| Crystal | Space group | System | Functional | Result |
|---|---|---|---|---|
| hexagonal Ca2 Cu1 P3 Zn2 | P63/mmc, No. 194 | temperature: 300 K | r²SCAN | 50% thermal conductivity accumulation frequency 66 cm⁻¹; 90% thermal conductivity accumulation frequency 127 cm⁻¹ |
| orthorhombic Mo1 Nb6 Ru5 | Immm, No. 71 | - | r²SCAN | plasma frequency ωp 3.76 eV; Fermi-surface rms average of vF 3.18 ×10⁵ m/s; ρλ 12.2 ×10⁻¹⁶ Ω m²; lowest Drude plasma frequency 3.23 eV; maximum plasma frequency 4.15 eV; best-axis ρλ 10.8 ×10⁻¹⁶ Ω m² |